First-principles data

crystal & space group & functional & result \\
\hline
trigonal CaO6Os2 & P-31m, #162 & r²SCAN & O NQCC (absolute value) 2.80 MHz; highest O NQR frequency 0.750 MHz \\
tetragonal CuHfPdSi2 & I-4m2, #119 & r²SCAN & Cu NQCC (absolute value) 8.72 MHz; highest Cu NQR frequency 4.36 MHz; zz component of the Si electric-field-gradient tensor in its principal axis system 0.49 ×10²¹ V/m²; (Vxx − Vyy)/Vzz at the Si site 1 \\
monoclinic Ag3Ca2In2 & C2/m, #12 & r²SCAN & In NQCC (absolute value) 127 MHz; highest In NQR frequency 20.8 MHz \\
rhombohedral Be9NbTa2 & R-3m, #166 & r²SCAN & Nb NQCC (absolute value) 36.4 MHz; highest Nb NQR frequency 6.07 MHz \\